Simulation summary

| Formula | Symmetry | Method | Result |
|---|---|---|---|
| InTaO4 | Cmmm, #65 | AM05 | volume of the unit cell 149.1 Å³; number of atoms in the cell 12; volume per atom 12.42 Å³ |
| NaClO4 | P-43m, #215 | HSE | volume of the unit cell 84.24 Å³; number of formula units Z 1; volume per atom 14.04 Å³ |
| P2S3 | P21/c, #14 | PET-MAD-S 1.6+D3(BJ) (machine-learned potential) | volume of the unit cell (20 atoms) 451.4 Å³; volume per atom 22.57 Å³ |
| RhPt2Pd2Au3 | P2/m | PET-OMat-S (machine-learned potential) | volume of the unit cell 129.0 Å³; number of atoms in the cell 8 |
| In5GaSe6 | Cm, #8 | SevenNet-l3i5+D3(BJ) (machine-learned potential) | volume of the unit cell (24 atoms) 693.1 Å³ |
| Sc3CrO6 | R-3 | r²SCAN | volume of the unit cell (hexagonal axes, Z = 6) 679.8 Å³ |
| GaVI2Br | Cmcm, #63 | r2SCAN+rVV10 | volume of the unit cell 597.2 Å³; number of formula units Z 4; volume per atom 29.86 Å³ |
| Co3Pt6Ni2Pd | P-1, #2 | r²SCAN | volume of the unit cell 165.5 Å³; number of atoms in the cell 12; volume per atom 13.79 Å³ |
| MgLu2Al7 | P-4m2, #115 | r2SCAN+D3(BJ)-ATM | volume of the unit cell (Z = 1) 195.1 Å³ |
| Bi2IrVTe6 | I4/mmm, #139 | r2SCAN+rVV10 | volume of the unit cell (20 atoms) 546.4 Å³; volume per atom 27.32 Å³ |
| CaTiCl6 | R-3, #148 | DFT-LDA | volume of the unit cell (hexagonal axes) 539.3 Å³; number of atoms in the cell 24; volume per atom 22.47 Å³ |
| BaLaZr2O5 | P4/mmm, #123 | MACE-MPA-0 (machine-learned potential) | volume of the unit cell 142.0 Å³; number of atoms in the cell 9; volume per atom 15.77 Å³ |
| Ag2Al2Se3S | C2 | DFT-LDA | volume of the unit cell 357.7 Å³; number of atoms in the cell 16 |
| Ag2In2SeSTe2 | P1 | HSE | volume of the unit cell 240.9 Å³; number of atoms in the cell 8 |
| InGa | P-6m2, #187 | r²SCAN | volume of the unit cell 45.31 Å³; number of formula units Z 1 |
| BaMgAg2V2O8 | P-3, #147 | r²SCAN | volume of the unit cell (Z = 1) 189.6 Å³ |